{"formula": "Nb2WAlC2", "sg": "P63mc", "case": "Sn substituting for Al, 1 in 8", "xc": "PET-OMat-S (machine-learned potential)", "substitution energy [eV]": 0.70}
{"formula": "Pt2In3", "sg": "P-3m1", "case": "Mg substitutional on In (MgIn) (6-fold site), 1-in-18 replacement", "xc": "hybrid DFT (HSE06)", "remark": "doubtful", "substitution energy [eV]": -0.71}
{"formula": "Sr2SnO4", "sg": "Cmce", "case": "Na substituting for Sr, 1 in 8", "xc": "DFT (r2SCAN)", "substitution energy [eV]": 4.93}
{"formula": "InGa7Sb8", "sg": "Cm", "case": "As substitutional on Sb (AsSb) (site 8 of 8), 1-in-24 replacement", "xc": "SevenNet-0 (machine-learned potential)", "substitution energy [eV]": -0.28}